Within r²SCAN, Co₄SmB (space group P6/mmm) is found to have an Im ε_inter at ħω = 0.5 eV of 81, an Im ε_inter at ħω = 0.75 eV of 57, an Im ε_inter at ħω = 1 eV of 46, an Im ε_inter at ħω = 1.25 eV of 34, an Im ε_inter at ħω = 1.5 eV of 31 and an Im ε_inter at ħω = 2 eV of 22. In₅Au₂Sr₄ (space group P2/m) was studied in r²SCAN, where its Im ε_inter at ħω = 3 eV equals 6.8 and its Im ε_inter at ħω = 5 eV equals 4.1. Zr12AgIn3 (space group P4/mmm) was studied in r²SCAN, where its Im ε_inter at ħω = 0.5 eV equals 67, its Im ε_inter at ħω = 0.75 eV equals 70, its Im ε_inter at ħω = 1 eV equals 51, its Im ε_inter at ħω = 1.25 eV equals 40, its Im ε_inter at ħω = 1.5 eV equals 31 and its Im ε_inter at ħω = 2 eV equals 19. Within r²SCAN, Zn₂AgIr (space group Fm-3m) is found to have an Im ε_inter at ħω = 0.5 eV of 41, an Im ε_inter at ħω = 0.75 eV of 19, an Im ε_inter at ħω = 1 eV of 19, an Im ε_inter at ħω = 1.25 eV of 17, an Im ε_inter at ħω = 1.5 eV of 13 and an Im ε_inter at ħω = 2 eV of 14. Within r²SCAN, ZnCu₄Pt₃ (space group Immm) is found to have an Im ε_inter at ħω = 0.5 eV of 58, an Im ε_inter at ħω = 0.75 eV of 44, an Im ε_inter at ħω = 1 eV of 43, an Im ε_inter at ħω = 1.25 eV of 37, an Im ε_inter at ħω = 1.5 eV of 34 and an Im ε_inter at ħω = 2 eV of 23. RhCu2Zn3 (space group Cmmm) was studied in r²SCAN, where its Im ε_inter at ħω = 3 eV equals 8.4 and its Im ε_inter at ħω = 5 eV equals 7.2. Within r²SCAN, Mo₅Sc (space group C2/m) is found to have an Im ε_inter at ħω = 0.5 eV of 90, an Im ε_inter at ħω = 0.75 eV of 64, an Im ε_inter at ħω = 1 eV of 46, an Im ε_inter at ħω = 1.25 eV of 40, an Im ε_inter at ħω = 1.5 eV of 38 and an Im ε_inter at ħω = 2 eV of 33. Within r²SCAN, Pt₂GeSi (space group Pmc2₁) is found to have an Im ε_inter at ħω = 0.5 eV of 36, an Im ε_inter at ħω = 0.75 eV of 26, an Im ε_inter at ħω = 1 eV of 18, an Im ε_inter at ħω = 1.25 eV of 14, an Im ε_inter at ħω = 1.5 eV of 13 and an Im ε_inter at ħω = 2 eV of 17. Within r²SCAN, GaIrSc (space group P-62m) is found to have an Im ε_inter at ħω = 0.5 eV of 81, an Im ε_inter at ħω = 0.75 eV of 74, an Im ε_inter at ħω = 1 eV of 48, an Im ε_inter at ħω = 1.25 eV of 31, an Im ε_inter at ħω = 1.5 eV of 19 and an Im ε_inter at ħω = 2 eV of 10. Within r²SCAN, Ga₃IrSc (space group Pm-3m) is found to have an Im ε_inter at ħω = 3 eV of 14 and an Im ε_inter at ħω = 5 eV of 12. Within r²SCAN, AuNb₄C₂As (space group P-6m2) is found to have an Im ε_inter at ħω = 0.5 eV of 49, an Im ε_inter at ħω = 0.75 eV of 55, an Im ε_inter at ħω = 1 eV of 52, an Im ε_inter at ħω = 1.25 eV of 44, an Im ε_inter at ħω = 1.5 eV of 33 and an Im ε_inter at ħω = 2 eV of 18. Ca3Rh2Ge4 (space group C2/m) was studied in r²SCAN, where its Im ε_inter at ħω = 0.5 eV equals 37, its Im ε_inter at ħω = 0.75 eV equals 29, its Im ε_inter at ħω = 1 eV equals 28, its Im ε_inter at ħω = 1.25 eV equals 22, its Im ε_inter at ħω = 1.5 eV equals 16 and its Im ε_inter at ħω = 2 eV equals 16. Within r²SCAN, molybdenum (space group Pm-3n) is found to have an Im ε_inter at ħω = 3 eV of 21 and an Im ε_inter at ħω = 5 eV of 18. ZrHfGe₂Sb₂ (space group P4mm) was studied in r²SCAN, where its Im ε_inter at ħω = 3 eV equals 20 and its Im ε_inter at ħω = 5 eV equals 15. Sc₄GeSe₂S (space group P2/m) was studied in r²SCAN, where its Im ε_inter at ħω = 0.5 eV equals 13, its Im ε_inter at ħω = 0.75 eV equals 11, its Im ε_inter at ħω = 1 eV equals 7.9, its Im ε_inter at ħω = 1.25 eV equals 7.0, its Im ε_inter at ħω = 1.5 eV equals 6.6 and its Im ε_inter at ħω = 2 eV equals 8.5. Within r²SCAN, LaRhIrGe2 (space group I-4m2) is found to have an Im ε_inter at ħω = 3 eV of 14 and an Im ε_inter at ħω = 5 eV of 9.0.